Rh2Y5O12 in C2/m, no. 12 by r²SCAN -> plasma frequency ωp 0.92 eV, rms Fermi velocity ⟨v_F²⟩^(1/2) 1.28 ×10⁵ m/s, interconnect figure of merit ρλ 80.5 ×10⁻¹⁶ Ω m², lowest plasma frequency ωp 0.23 eV, highest plasma frequency ωp in any direction 1.37 eV, resistivity × MFP along the best axis 38.7 ×10⁻¹⁶ Ω m²
CrTiMoO6 in P42nm, at 300 K by r2SCAN+U -> median mean free path Λ of thermal energy carriers 21 nm, median group velocity of heat-carrying phonons 4.2 km/s, median lifetime of heat-carrying phonons 3.6 ps
SnZrSSe3 in P3m1, no. 156, P = 0.5 GPa by PET-MAD-S 1.6+D3(BJ) (machine-learned potential) -> wavenumber of the lowest-lying optical phonon at the Brillouin zone centre (negative if imaginary) 25.82 cm^-1
GeO2 in Ama2, electrons by HSE06+SOC -> highest power factor normalised by the relaxation time at 300 K 2.9 ×10¹⁰ W/(m K² s), highest power factor normalised by the relaxation time at 600 K 8.0 ×10¹⁰ W/(m K² s), highest power factor normalised by the relaxation time at 900 K 14 ×10¹⁰ W/(m K² s)
monoclinic HfO2 in P21/c, In on Hf's site next to Mg on Hf's site by r²SCAN -> metastable trap level Et − Ev (-2/-1) 1.15 eV, metastable trap level Et − Ev (-3/-2) 0.61 eV
VAgCsBr6 in C2, no. 5 by r2SCAN+U+rVV10 -> electron effective mass along [010] 4.9 m_0, electron effective mass along the a axis 25 m_0
Ni2HfCa in P4/mmm, no. 123 by r²SCAN -> reflectivity at 450 nm 34 %, reflectivity at 550 nm 53 %, reflectivity at 633 nm 54 %, reflectivity at 650 nm 54 %
InAl2P2As in I-4m2 by GGA-PBEsol (remark: without LO-TO splitting) -> highest Γ-point phonon frequency 418 cm^-1
K2RhBr2Cl4 in I4/mmm by HSE -> calculated E_gap 0.52 eV
InIr2RhB in P4/mmm, no. 123 by r²SCAN -> electronic density of states N(EF) with SO coupling 0.59 per eV per atom
AlZnPS in R3m, no. 160, neutral S vacancy, S-rich conditions by r²SCAN -> energy of formation 4.29 eV
Zn2OS in I-42d, interstitial O, in the growth that favours it most by r2SCAN with HSE06 band edges -> defect formation energy at the valence band maximum (q = +2) 1.76 eV, defect formation energy at the valence band maximum (q = +1) 1.28 eV, defect formation energy at the valence band maximum (q = 0) 1.93 eV, defect formation energy at the valence band maximum (q = -1) 5.04 eV, defect formation energy at the valence band maximum (q = -2) 7.16 eV